DFT results

Zn13Al16 (I-43m)
functional: r2SCAN
interband ε2 (0.5 eV): 315
interband ε2 (0.75 eV): 187
interband ε2 (1 eV): 124
interband ε2 (1.25 eV): 80
interband ε2 (1.5 eV): 54
interband ε2 (2 eV): 25

Ca8PdAu2 (C2/m)
functional: r2SCAN
interband ε2 (3 eV): 3.7
interband ε2 (5 eV): 4.9

SmTl (Pm-3m)
functional: r2SCAN
interband ε2 (0.5 eV): 21
interband ε2 (0.75 eV): 35
interband ε2 (1 eV): 47
interband ε2 (1.25 eV): 44
interband ε2 (1.5 eV): 36
interband ε2 (2 eV): 25

La6AgGa5 (Immm)
functional: r2SCAN
interband ε2 (3 eV): 10
interband ε2 (5 eV): 7.3

Ba2Ni4InSn (P-3m1)
functional: r2SCAN
interband ε2 (3 eV): 6.0
interband ε2 (5 eV): 4.3

Y3Ag4Ge4 (Immm)
functional: r2SCAN
interband ε2 (3 eV): 18
interband ε2 (5 eV): 7.2

Y6Ru5Pd (Immm)
functional: r2SCAN
interband ε2 (3 eV): 9.6
interband ε2 (5 eV): 9.4

Mg4PtZn2 (R-3m)
functional: r2SCAN
interband ε2 (0.5 eV): 51
interband ε2 (0.75 eV): 44
interband ε2 (1 eV): 38
interband ε2 (1.25 eV): 41
interband ε2 (1.5 eV): 35
interband ε2 (2 eV): 23